Computed values

LDA predicts that InAg2Sr2 (C2/c) has a cell volume V of 523.0 Å³ and a number of atoms in the cell of 20.
PBE+D3(BJ) gives As2Te2O (R3m) a volume of the conventional unit cell (hexagonal axes, Z = 3) of 318.0 Å³.
GGA-PBEsol predicts that Ga2AlCo9 (Immm) has a cell volume V (Z = 2) of 264.5 Å³.
vdW-DF3-opt1 predicts that Zn4S3Te (I-42m) has a conventional cell volume (16 atoms) of 340.8 Å³ and a volume per atom of 21.30 Å³.
r²SCAN+rVV10 gives antiperovskite Sr3PbO (Pm-3m) a unit cell volume of 135.8 Å³, a number of formula units Z of 1 and a volume per atom of 27.16 Å³.
r²SCAN gives Au8CrZr (P4/m) a unit-cell volume of 175.4 Å³ and a number of formula units Z of 1.
rev-vdW-DF2 gives CaPtAu2 (P4/mmm) a unit cell volume of 72.85 Å³ and a number of atoms in the cell of 4.
r²SCAN predicts that Na5H5O4 (Cm) has a unit cell volume of 291.2 Å³ and a number of formula units Z of 2.